Simulation summary

[r²SCAN] GaCu2Ba2 (space group No. 166): cell volume V (hexagonal axes) = 460.2 Å³, number of atoms in the cell = 15
[r²SCAN] Zn2Ni2WTi (space group No. 164): cell volume (6 atoms) = 77.88 Å³
[r2SCAN+rVV10] KCs4Br5 (space group No. 166): volume of the conventional unit cell (hexagonal axes) = 1333 Å³, number of formula units Z = 3
[optB88-vdW] Hf5S2Se8 (space group P-3m1): conventional cell volume = 374.9 Å³, number of atoms in the cell = 15
[PBE+D3(BJ)] PbSrAsI (space group No. 25): volume of the conventional unit cell = 181.2 Å³, number of formula units Z = 1, volume per atom = 45.31 Å³
[PBEsol] Rh5Y2B2Sb (space group No. 127): unit cell volume (20 atoms) = 290.6 Å³
[r2SCAN+U] SrCu10O6 (space group C222): unit cell volume = 479.7 Å³, number of formula units Z = 2
[MACE-MPA-0 (machine-learned potential)] CdNa2STe (space group No. 156): unit-cell volume (5 atoms) = 137.8 Å³